{"compound": "NaTlSr2Cl6", "space_group": "R3", "method": "r²SCAN+rVV10", "convex hull distance ΔE_hull [meV atom⁻¹]": 78, "E_coh per atom [eV per atom]": 3.89, "theoretical density [g/cm^3]": 3.31, "formation energy E_f calculated with spin–orbit coupling (SOC) [eV per atom]": -2.343}